First-principles data

With r2SCAN+rVV10, we obtain for CsAuThSe3 (Cmcm) a cell volume V (24 atoms) of 736.1 Å³. With DFT-PBE, we obtain for Zr₂VN₃ (C2/m) a unit cell volume of 137.1 Å³ and a number of formula units Z of 2. With PBE+D3(BJ), we obtain for GaB5N4P2 (P3m1) a unit cell volume (12 atoms) of 139.2 Å³. With DFT-r2SCAN, we obtain for Cu2Ga2SiGeSe8 (C2) a volume of the conventional unit cell of 659.1 Å³ and a number of atoms in the cell of 28. With r2SCAN+rVV10, we obtain for PdPt5Se12 (C2/m) a volume of the conventional unit cell (36 atoms) of 787.7 Å³ and a volume per atom of 21.88 Å³. Calculations on LaSn₂TaO₆ (C2/m) with DFT-PBEsol yield a conventional cell volume of 306.6 Å³, a number of formula units Z of 2 and a volume per atom of 15.33 Å³. Calculations on Cs₄FeGa₃S₈ (P1) with DFT-r2SCAN yield a volume of the unit cell (16 atoms) of 501.8 Å³. With DFT-HSE06, we obtain for As₆WO₁₂ (R-3) a volume of the conventional unit cell (hexagonal axes, 57 atoms) of 957.6 Å³.